Computed values

CsKH2 (R3m); DFT-LDA; cell volume V (hexagonal axes) 285.1 Å³; number of atoms in the cell 12
InWTiC (P6_3mc); HSE06 hybrid DFT; cell volume V 115.5 Å³; number of atoms in the cell 8